Calculated properties

Task: estimate the r2SCAN+rVV10 result for C<sub>18</sub>H<sub>16</sub>O<sub>5</sub> in No. 2.
Answer: computed band gap 3.05 eV

Q: What does hybrid DFT (HSE06) give for OsCa<sub>2</sub>IO<sub>6</sub> in No. 12?
A: The computed band gap is 1.10 eV.

Task: estimate the hybrid DFT (HSE06) result for Mo<sub>2</sub>MgLa<sub>4</sub>O<sub>12</sub> in No. 148.
Answer: computed band gap 1.77 eV

Task: estimate the hybrid DFT (HSE06) result for Ba3LaPt2O9 in C2/c.
Answer: computed band gap 0.34 eV

Task: estimate the DFT (r2SCAN) result for Nb4CP2 in P-62m.
Answer: computed band gap 0.00 eV

Task: estimate the hybrid DFT (HSE06) result for ZnCd<sub>3</sub>STe<sub>3</sub> in No. 160 ((11-20)-plane biaxial strain: -3%).
Answer: computed band gap 1.14 eV

Task: estimate the hybrid DFT (HSE06) result for GaLuCaSi in No. 38 (constrained to the CaLaGaSi lattice).
Answer: computed band gap 0.00 eV

Q: What does DFT (LDA) give for 6H-ZnS?
A: The computed band gap is 1.92 eV.
Measurements on ZnS (P63mc) find a band gap of 3.84 eV (6H).

Task: estimate the r2SCAN+rVV10 result for beta-Ga2Se3 in Cc.
Answer: computed band gap 1.63 eV
Measurements on it find a band gap of 2.04 eV (β, 77 K, indirect, electroabsorption).

Task: estimate the HISS result for Al<sub>4</sub>MgSr in No. 191 (uniaxial strain ε = +1% along [11-20]).
Answer: computed band gap 0.00 eV

Task: estimate the hybrid DFT (HSE06) result for HfMgLi<sub>2</sub>Se<sub>4</sub> in No. 10.
Answer: computed band gap 1.53 eV

Task: estimate the hybrid DFT (HSE06) result for SnMg<sub>2</sub>PbO<sub>6</sub> in No. 146.
Answer: computed band gap 3.24 eV